Calculated properties

Compound & Symmetry & Case & Method & Result & lab value \\
\hline
Mg2CdZnO4 & P3m1, no. 156 & substitutional nitrogen on the oxygen site (next to 1 Cd and 3 Zn), sublattice concentration 1/16 & DFT (r2SCAN) & lattice parameter along the a axis 3.315 angstrom; length of lattice vector c 10.79 angstrom; average bond length at the dopant site (4 nearest neighbors) 2.012 angstrom; relative change in mean atomic volume -0.297 % & - \\
BiOF & Pbcm, no. 57 & - & DFT (r2SCAN) & computed VBM–CBM gap 3.7 eV & BiOF (matlockite (PbFCl) type, P4/nmm): band gap = 3.6 eV \\
Hf3Ru2Cu & P4/mmm, no. 123 & - & DFT (PBEsol) & softest optical mode frequency at q = 0 (negative if unstable) 69.06 1/cm; phonon resistivity ρph parallel to c at T = 300 K 33.18 uOhm cm; electron mean free path at 300 K 9.395 nm & - \\
Mg30CoCrO32 & P4/mmm, no. 123 & - & r2SCAN+U shifted to the HSE06 gap & no(589 nm) 1.76; refractive index for 589 nm light polarised parallel to the c-axis 1.88 & - \\
BaAu2GeSe2S2 & C2 & - & hybrid DFT (HSE06) & high-frequency dielectric constant 6.31; refractive index 2.51; refractive index anisotropy (Δn) 0.262; normal-incidence reflectance below the band gap 0.185; high-frequency polarizability α∞ 31.9 Å³ per formula unit & - \\
InGa2AlP4 & P3m1 & - & GW (G₀W₀@HSE06) & computed Eg (direct) 2.212 eV & - \\
AcRhPO & P4/nmm, no. 129 & - & DFT (r2SCAN) & n(Ac 6d) per atom summed over filled states 1.3; occupied Ac 6d band center relative to the Fermi level -4.20 eV; n(Ac 5f) per atom summed over filled states 0.4; occupied Ac 5f band center relative to the Fermi level -3.73 eV; n(Rh 4d) per atom summed over filled states 8.3; occupied Rh 4d band center relative to the Fermi level -3.67 eV & - \\
MgSc2Se4 spinel & - & (100) face, top layer a half-occupied layer of Mg, then 2 Se & DFT (r2SCAN) & mean specific surface energy 0.51 J/m²; average tensile surface stress (τ11 + τ22)/2 1.2 N/m & - \\